Computed values

1. Na2PbMnCl6 (R3, No. 146): r2SCAN+U+rVV10 E_above_hull 39 meV per atom, mass per unit volume 3.42 g/cm3, formation energy E_f calculated with spin–orbit coupling (SOC) -1.675 eV atom⁻¹
2. FrLiSO3·2H2O (Cm, No. 8): DFT-r2SCAN E_above_hull 47 meV per atom, mass per unit volume 3.67 g/cm3, formation energy E_f calculated with spin–orbit coupling (SOC) -1.462 eV atom⁻¹
3. CuW2Cl10 (P-1, No. 2): r2SCAN+U+rVV10 E_above_hull 15 meV per atom, mass per unit volume 4.14 g/cm3
4. KTlBe2F8 (C2/m, No. 12): DFT-r2SCAN E_above_hull 47 meV per atom, energy of cohesion 4.39 eV atom⁻¹, mass per unit volume 3.91 g/cm3, formation energy E_f calculated with spin–orbit coupling (SOC) -2.912 eV atom⁻¹
5. C3H5KO4 (P2_1/c, No. 14): r2SCAN+rVV10 E_above_hull 143 meV per atom, energy of cohesion 4.56 eV atom⁻¹, mass per unit volume 1.91 g/cm3
6. SrCaAg (C2/m, No. 12): DFT-r2SCAN E_above_hull 49 meV per atom, energy of cohesion 2.42 eV atom⁻¹, mass per unit volume 3.82 g/cm3
7. SmMoO4 (C2/c, No. 15): r2SCAN+U (remark: 4f levels left out) E_above_hull 0.0 meV per atom, mass per unit volume 6.72 g/cm3, net moment of the non-4f electrons 0.00 μB per formula unit
8. ScPSe3S (P-1, No. 2): r2SCAN+rVV10 E_above_hull 8 meV per atom, energy of cohesion 4.07 eV atom⁻¹, mass per unit volume 3.91 g/cm3
9. LiIrTl2H6 (P-3m1): DFT-r2SCAN E_above_hull 8 meV per atom, energy of cohesion 2.86 eV atom⁻¹, mass per unit volume 7.61 g/cm3, formation energy E_f calculated with spin–orbit coupling (SOC) -0.144 eV atom⁻¹
10. Ca2MnPuO6 (R-3, No. 148): r2SCAN+U E_above_hull 102 meV per atom, mass per unit volume 6.25 g/cm3
11. RbKCdSn (Amm2): DFT-r2SCAN E_above_hull 5 meV per atom, energy of cohesion 1.76 eV atom⁻¹, mass per unit volume 3.69 g/cm3, formation energy E_f calculated with spin–orbit coupling (SOC) -0.283 eV atom⁻¹
12. Ba4CaMn2O9 (P321, No. 150): r2SCAN+U E_above_hull 0.0 meV per atom, mass per unit volume 5.76 g/cm3
13. AgGeO3 (Pmma): r2SCAN+rVV10 E_above_hull 145 meV per atom, energy of cohesion 4.23 eV atom⁻¹, mass per unit volume 5.94 g/cm3
14. SrCoP2O7 (P21/c): r2SCAN+U E_above_hull 0.0 meV per atom, mass per unit volume 3.81 g/cm3
15. CuCrRuO6 (Cc): r2SCAN+U E_above_hull 120 meV per atom, mass per unit volume 5.59 g/cm3
16. MgZn2Ti3O8 (C2/m, No. 12): r2SCAN+U E_above_hull 32 meV per atom, mass per unit volume 4.66 g/cm3
17. Sc2Se3 (P-31c): DFT-r2SCAN E_above_hull 19 meV per atom, energy of cohesion 5.08 eV atom⁻¹, mass per unit volume 4.40 g/cm3 [expt.: Sc2Se3 (Fddd): cohesive energy = 4.91 eV per atom (heats of formation); Sc2Se3 (Sc2S3 type, orthorhombic, Fddd): density = 4.55 g/cm³ (298 K)]
18. NiGaCrO4 (Imma): r2SCAN+U E_above_hull 5 meV per atom, mass per unit volume 5.74 g/cm3
19. C13H19NO7 (P2_1, No. 4): r2SCAN+rVV10 E_above_hull 214 meV per atom, energy of cohesion 4.63 eV atom⁻¹, mass per unit volume 1.51 g/cm3
20. TlScSe4 (P4/nbm, No. 125): r2SCAN+rVV10 E_above_hull 38 meV per atom, energy of cohesion 3.83 eV atom⁻¹, mass per unit volume 6.33 g/cm3, formation energy E_f calculated with spin–orbit coupling (SOC) -0.907 eV atom⁻¹
21. Pb2InNpCl8 (P2/m, No. 10): r2SCAN+U E_above_hull 67 meV per atom, mass per unit volume 4.36 g/cm3
22. Ba3SrSi2O8 (P-3m1, No. 164): DFT-r2SCAN E_above_hull 43 meV per atom, energy of cohesion 6.09 eV atom⁻¹, mass per unit volume 5.06 g/cm3
23. Ruddlesden–Popper SrNd2Al2O7: DFT-r2SCAN (remark: 4f levels left out) E_above_hull 0.0 meV per atom, mass per unit volume 6.42 g/cm3
24. Ba5GeO4Br6 (C2/c, No. 15): r2SCAN+rVV10 E_above_hull 0.0 meV per atom, energy of cohesion 4.89 eV atom⁻¹, mass per unit volume 4.98 g/cm3